Computed values

[r2SCAN meta-GGA] TaNb (Cmmm): softest optical mode frequency at q = 0 (negative if unstable) = 115.0 cm^-1, direction-averaged CLTE at 300 K = 7.202 10⁻⁶/K, overall Grueneisen parameter (T = 300 K) = 1.773, heat capacity C_p at 300 K = 50.54 J/(mol K), S at 298.15 K = 77.78 J/(mol K)